Al12Bi2Sr6O27 [R3]; r²SCAN shifted to the HSE06 gap + SOC; photon energy at which the direct absorption coefficient reaches 1 μm⁻¹ 4.65 eV; calculated excess of the optical onset over the energy gap 0.44 eV; photon energy at which the direct absorption coefficient reaches 10 μm⁻¹ 4.77 eV; direct absorption coefficient at 589 nm 0.00 per μm; theoretical maximum power conversion efficiency of a 0.5 μm thick solar cell from direct absorption 0.0 %
C8H7IO2Ru [P-1]; r²SCAN+rVV10 shifted to the HSE06 gap; photon energy at which the direct absorption coefficient reaches 1 μm⁻¹ 3.72 eV; calculated excess of the optical onset over the energy gap 0.28 eV; photon energy at which the direct absorption coefficient reaches 10 μm⁻¹ 4.46 eV; direct absorption coefficient at 589 nm 0.00 per μm; theoretical maximum power conversion efficiency of a 0.5 μm thick solar cell from direct absorption 0.7 %
RbLaZnSe3 [Cmcm]; r²SCAN+rVV10 shifted to the HSE06 gap; photon energy at which the direct absorption coefficient reaches 1 μm⁻¹ 3.19 eV; calculated excess of the optical onset over the energy gap 0.18 eV; photon energy at which the direct absorption coefficient reaches 10 μm⁻¹ 3.75 eV; direct absorption coefficient at 589 nm 0.00 per μm; theoretical maximum power conversion efficiency of a 0.5 μm thick solar cell from direct absorption 3.0 %
FeTeCl7 [P1]; r²SCAN+U+rVV10 shifted to the HSE06 gap; photon energy at which the direct absorption coefficient reaches 1 μm⁻¹ 3.34 eV; calculated excess of the optical onset over the energy gap 0.05 eV; photon energy at which the direct absorption coefficient reaches 10 μm⁻¹ 3.54 eV; direct absorption coefficient at 589 nm 0.00 per μm; theoretical maximum power conversion efficiency of a 0.5 μm thick solar cell from direct absorption 2.0 %
MgZn4Se8O20 [P1]; r²SCAN shifted to the HSE06 gap; photon energy at which the direct absorption coefficient reaches 1 μm⁻¹ 3.32 eV; calculated excess of the optical onset over the energy gap 0.03 eV; photon energy at which the direct absorption coefficient reaches 10 μm⁻¹ 4.77 eV; direct absorption coefficient at 589 nm 0.00 per μm; theoretical maximum power conversion efficiency of a 0.5 μm thick solar cell from direct absorption 2.0 %
Ga4BaSb2O12 [I4/m]; r²SCAN shifted to the HSE06 gap; photon energy at which the direct absorption coefficient reaches 1 μm⁻¹ 5.07 eV; calculated excess of the optical onset over the energy gap 0.55 eV; photon energy at which the direct absorption coefficient reaches 10 μm⁻¹ 5.78 eV; direct absorption coefficient at 589 nm 0.00 per μm; theoretical maximum power conversion efficiency of a 0.5 μm thick solar cell from direct absorption 0.0 %
Tl3K2RbI6 [C2/m]; r²SCAN+rVV10 shifted to the HSE06 gap; photon energy at which the direct absorption coefficient reaches 1 μm⁻¹ 4.01 eV; calculated excess of the optical onset over the energy gap 0.24 eV; photon energy at which the direct absorption coefficient reaches 10 μm⁻¹ 4.50 eV; direct absorption coefficient at 589 nm 0.00 per μm; theoretical maximum power conversion efficiency of a 0.5 μm thick solar cell from direct absorption 0.1 %
Rb2ThB2O6 [R-3m]; r²SCAN shifted to the HSE06 gap; photon energy at which the direct absorption coefficient reaches 1 μm⁻¹ 6.92 eV; calculated excess of the optical onset over the energy gap 1.23 eV; photon energy at which the direct absorption coefficient reaches 10 μm⁻¹ 7.19 eV; direct absorption coefficient at 589 nm 0.00 per μm; theoretical maximum power conversion efficiency of a 0.5 μm thick solar cell from direct absorption 0.0 %
TcRbF5 [C2/c]; r²SCAN shifted to the HSE06 gap; photon energy at which the direct absorption coefficient reaches 1 μm⁻¹ 4.43 eV; calculated excess of the optical onset over the energy gap 1.01 eV; photon energy at which the direct absorption coefficient reaches 10 μm⁻¹ 4.48 eV; direct absorption coefficient at 589 nm 0.00 per μm; theoretical maximum power conversion efficiency of a 0.5 μm thick solar cell from direct absorption 0.1 %
YInSnCl6 [P312]; r²SCAN+rVV10 shifted to the HSE06 gap; photon energy at which the direct absorption coefficient reaches 1 μm⁻¹ 4.08 eV; calculated excess of the optical onset over the energy gap 0.06 eV; photon energy at which the direct absorption coefficient reaches 10 μm⁻¹ 4.49 eV; direct absorption coefficient at 589 nm 0.00 per μm; theoretical maximum power conversion efficiency of a 0.5 μm thick solar cell from direct absorption 0.0 %
Cu2CaK2Cl6 [C2/m]; r²SCAN+rVV10 shifted to the HSE06 gap; photon energy at which the direct absorption coefficient reaches 1 μm⁻¹ 4.45 eV; calculated excess of the optical onset over the energy gap 0.29 eV; photon energy at which the direct absorption coefficient reaches 10 μm⁻¹ 4.94 eV; direct absorption coefficient at 589 nm 0.00 per μm; theoretical maximum power conversion efficiency of a 0.5 μm thick solar cell from direct absorption 0.0 %
CuSrAtO6 [P312]; r²SCAN shifted to the HSE06 gap; photon energy at which the direct absorption coefficient reaches 1 μm⁻¹ 2.83 eV; calculated excess of the optical onset over the energy gap 0.07 eV; photon energy at which the direct absorption coefficient reaches 10 μm⁻¹ 2.97 eV; direct absorption coefficient at 589 nm 0.00 per μm; theoretical maximum power conversion efficiency of a 0.5 μm thick solar cell from direct absorption 6.3 %